{"compound": "B2Ni3O6", "space_group": "Pnnm", "method": "r2SCAN+U", "net moment m per formula unit [μB]": 0.00}
{"compound": "O12Sc6Ta", "space_group": "R-3", "method": "DFT-r2SCAN", "net magnetic moment [μB per formula unit]": 0.99}
{"compound": "Ca2PbO4", "space_group": "Pbam", "method": "DFT-HSE06", "magnetic moment [μB/formula unit]": 0.00}
{"compound": "CdNiZr", "space_group": "Cmcm", "method": "DFT-r2SCAN", "total magnetic moment [μB/formula unit]": 0.00}
{"compound": "BrClTi", "space_group": "F-43m", "method": "DFT-PBE", "remark": "another spin order may be lower", "total magnetic moment [μB per formula unit]": 2.00}
{"compound": "PPd3Pt5", "space_group": "Cmcm", "method": "DFT-r2SCAN", "total magnetic moment [μB per formula unit]": 0.00}
{"compound": "CrLuSe3", "space_group": "R3c", "method": "r2SCAN+rVV10", "magnetic moment [μB/formula unit]": 3.0}
{"compound": "CuI2Tl", "space_group": "I-4m2", "method": "r2SCAN+rVV10", "total magnetic moment per formula unit [μB]": 0.00}